{"compound": "Ag₂K₂TeO₆", "space_group": "C2/m", "method": "r2SCAN shifted to the HSE06 gap", "theoretical E_onset − E_g [eV]": 0.08, "threshold energy for direct absorption of 10 per micrometer [eV]": 2.06, "ideal solar conversion efficiency of a 0.5 micron thick PV cell without phonon-assisted absorption [%]": 20.5}
{"compound": "NpAg₂K₂S₄", "space_group": "C2/m", "method": "r2SCAN shifted to the HSE06 gap", "theoretical E_onset − E_g [eV]": 0.23, "threshold energy for direct absorption of 10 per micrometer [eV]": 2.67, "α_dir(589 nm) [per μm]": 1.4, "ideal solar conversion efficiency of a 0.5 micron thick PV cell without phonon-assisted absorption [%]": 18.6}
{"compound": "OsTiLi₄O₆", "space_group": "C2", "method": "r2SCAN shifted to the HSE06 gap", "theoretical E_onset − E_g [eV]": 0.13, "threshold energy for direct absorption of 10 per micrometer [eV]": 2.81, "α_dir(589 nm) [per μm]": 0.00, "ideal solar conversion efficiency of a 0.5 micron thick PV cell without phonon-assisted absorption [%]": 14.4}
{"compound": "Ag3Br2Cl4", "space_group": "C2/m", "method": "r2SCAN+rVV10 shifted to the HSE06 gap", "theoretical E_onset − E_g [eV]": 0.29, "threshold energy for direct absorption of 10 per micrometer [eV]": 1.43, "α_dir(589 nm) [per μm]": 1.0, "ideal solar conversion efficiency of a 0.5 micron thick PV cell without phonon-assisted absorption [%]": 23.4}
{"compound": "AuKC₂", "space_group": "P4/mmm", "method": "r2SCAN shifted to the HSE06 gap", "theoretical E_onset − E_g [eV]": 0.46, "threshold energy for direct absorption of 10 per micrometer [eV]": 3.27, "α_dir(589 nm) [per μm]": 0.00, "ideal solar conversion efficiency of a 0.5 micron thick PV cell without phonon-assisted absorption [%]": 2.4}
{"compound": "MnN2S2", "space_group": "P-1", "method": "r2SCAN+rVV10 shifted to the HSE06 gap", "theoretical E_onset − E_g [eV]": 0.49, "threshold energy for direct absorption of 10 per micrometer [eV]": 1.74, "ideal solar conversion efficiency of a 0.5 micron thick PV cell without phonon-assisted absorption [%]": 19.5}
{"compound": "arsenopyrite-type RuSbS", "method": "r2SCAN shifted to the HSE06 gap", "theoretical E_onset − E_g [eV]": 0.22, "threshold energy for direct absorption of 10 per micrometer [eV]": 1.88, "α_dir(589 nm) [per μm]": 23, "ideal solar conversion efficiency of a 0.5 micron thick PV cell without phonon-assisted absorption [%]": 23.9}
{"compound": "NbNaOBr₄", "space_group": "C2", "method": "r2SCAN+rVV10 shifted to the HSE06 gap", "theoretical E_onset − E_g [eV]": 0.11, "threshold energy for direct absorption of 10 per micrometer [eV]": 2.85, "α_dir(589 nm) [per μm]": 0.00, "ideal solar conversion efficiency of a 0.5 micron thick PV cell without phonon-assisted absorption [%]": 9.0}
{"compound": "PbSrLi₂Sb₂", "space_group": "P3̄m1", "method": "r2SCAN shifted to the HSE06 gap with spin–orbit coupling", "theoretical E_onset − E_g [eV]": 0.24, "threshold energy for direct absorption of 10 per micrometer [eV]": 0.86, "α_dir(589 nm) [per μm]": 68, "ideal solar conversion efficiency of a 0.5 micron thick PV cell without phonon-assisted absorption [%]": 4.4}
{"compound": "SnMn₃O₆", "space_group": "Pc", "method": "r2SCAN+U shifted to the HSE06 gap", "theoretical E_onset − E_g [eV]": 0.02, "threshold energy for direct absorption of 10 per micrometer [eV]": 2.38, "ideal solar conversion efficiency of a 0.5 micron thick PV cell without phonon-assisted absorption [%]": 21.5}
{"compound": "Se₂S", "space_group": "C2", "method": "r2SCAN+rVV10 shifted to the HSE06 gap", "theoretical E_onset − E_g [eV]": 0.22, "threshold energy for direct absorption of 10 per micrometer [eV]": 2.46, "α_dir(589 nm) [per μm]": 0.00, "ideal solar conversion efficiency of a 0.5 micron thick PV cell without phonon-assisted absorption [%]": 15.3}
{"compound": "WTl₂Cl₂F₄", "space_group": "C2/m", "method": "r2SCAN+U shifted to the HSE06 gap", "theoretical E_onset − E_g [eV]": 1.03, "threshold energy for direct absorption of 10 per micrometer [eV]": 4.92, "α_dir(589 nm) [per μm]": 0.00, "ideal solar conversion efficiency of a 0.5 micron thick PV cell without phonon-assisted absorption [%]": 2.0}
{"compound": "PdSe₈Cl₂", "space_group": "Pbca", "method": "r2SCAN+rVV10 shifted to the HSE06 gap", "theoretical E_onset − E_g [eV]": 0.13, "threshold energy for direct absorption of 10 per micrometer [eV]": 2.51, "α_dir(589 nm) [per μm]": 0.00, "ideal solar conversion efficiency of a 0.5 micron thick PV cell without phonon-assisted absorption [%]": 14.9}
{"compound": "PaLi₂O₃", "space_group": "Cmmm", "method": "r2SCAN shifted to the HSE06 gap", "theoretical E_onset − E_g [eV]": 0.33, "threshold energy for direct absorption of 10 per micrometer [eV]": 2.66, "α_dir(589 nm) [per μm]": 1.6, "ideal solar conversion efficiency of a 0.5 micron thick PV cell without phonon-assisted absorption [%]": 23.2}
{"compound": "IrAcBa₂O₆", "space_group": "C2/m", "method": "r2SCAN shifted to the HSE06 gap", "theoretical E_onset − E_g [eV]": 0.15, "threshold energy for direct absorption of 10 per micrometer [eV]": 2.46, "α_dir(589 nm) [per μm]": 1.5, "ideal solar conversion efficiency of a 0.5 micron thick PV cell without phonon-assisted absorption [%]": 21.4}
{"compound": "AlY₃Te₆", "space_group": "Cmc2₁", "method": "r2SCAN+rVV10 shifted to the HSE06 gap", "theoretical E_onset − E_g [eV]": 0.25, "threshold energy for direct absorption of 10 per micrometer [eV]": 2.67, "α_dir(589 nm) [per μm]": 4.7, "ideal solar conversion efficiency of a 0.5 micron thick PV cell without phonon-assisted absorption [%]": 21.8}